TiTaSi4 [F222] | PET-OMat-S (machine-learned potential) | unit cell volume: 346.8 Å³ | number of atoms in the cell: 24
Cs2AgInCl6 double perovskite [Fm-3m] | r²SCAN | unit cell volume (40 atoms): 1161 Å³
MgSc3Ru2 [P4/mmm] | vdW-DF-cx | unit cell volume (6 atoms): 111.3 Å³
HoPdAs [Pnma] | r²SCAN | unit cell volume (12 atoms): 226.7 Å³
Ca2ScSbO6 [P21/m] | r²SCAN | unit cell volume (20 atoms): 244.2 Å³
InGaAl2Sb4 [P3m1] | SCAN+rVV10 (remark: doubtful: the cell isn't fully relaxed) | unit cell volume: 242.1 Å³ | number of formula units Z: 1 | volume per atom: 30.26 Å³
CdZrF6 (cadmium hexafluorozirconate) [Fm-3m] | r²SCAN | unit cell volume: 606.1 Å³ | number of formula units Z: 4
Zr2Nb3C4O [R-3m] | r²SCAN | unit cell volume (hexagonal axes): 354.0 Å³ | number of formula units Z: 3
C10H18N8O14U [P-1] | r2SCAN+rVV10 | unit cell volume (Z = 1): 510.5 Å³
IrNiCuAl [F-43m] | WC | unit cell volume: 198.0 Å³ | number of formula units Z: 4
Hf2Mo2CN3 [R-3m] | r²SCAN | unit cell volume (hexagonal axes, Z = 3): 264.3 Å³
SnVS2Se2 [P-3m1] | rVV10 | unit cell volume: 134.9 Å³ | number of formula units Z: 1
Ti4AgAl3 [Pmmm] | SOGGA | unit cell volume: 126.5 Å³ | number of atoms in the cell: 8 | volume per atom: 15.81 Å³
ordered SnS0.2Se0.6Te0.2 [R3m] | LDA | unit cell volume (hexagonal axes, 30 atoms): 781.9 Å³
Cu2GeO4 [I41/a] | r2SCAN+U | unit cell volume (28 atoms): 327.3 Å³
Y(OH)Se [P63mc] | r2SCAN+rVV10 | unit cell volume: 127.8 Å³ | number of formula units Z: 2
CsLa2Te3 [P-3m1] | r²SCAN | unit cell volume (6 atoms): 241.6 Å³ | volume per atom: 40.26 Å³
ramsdellite manganese(IV) oxide | LDA (remark: not the ground state) | unit cell volume: 113.1 Å³ | number of formula units Z: 4
SnSi7 [R3m] | PET-OMat-S (machine-learned potential) | unit cell volume (hexagonal axes): 530.1 Å³ | number of formula units Z: 3 | volume per atom: 22.09 Å³
pyrochlore lutetium dititanate | r2SCAN+rVV10+SOC | unit cell volume (Z = 8): 991.6 Å³ | volume per atom: 11.27 Å³
NpPu4O10 [I4/m] | r2SCAN+U | unit cell volume (30 atoms): 396.9 Å³
LuVAg [Fmm2] | MACE-MPA-0 (machine-learned potential) (remark: doubtful: it relaxed to a cell whose proportions differ from the given one's by over 8%) | unit cell volume: 240.5 Å³ | number of atoms in the cell: 12 | volume per atom: 20.05 Å³
ReFeNi2 [Pmma] | r²SCAN | unit cell volume (Z = 2): 94.56 Å³ | volume per atom: 11.82 Å³
ordered Sc0.875Al0.125N [P4/mmm] | SG4 | unit cell volume: 174.0 Å³ | number of atoms in the cell: 16 | volume per atom: 10.87 Å³